With DFT-r2SCAN, we obtain for YNiCuSi2 in I-4m2 an elastic tensor component C11 of 240 GPa, an elastic tensor component C12 of 59.9 GPa, an elastic tensor component C13 of 103 GPa, an elastic tensor component C33 of 223 GPa, an elastic tensor component C44 of 90.6 GPa and an elastic tensor component C66 of 67.8 GPa.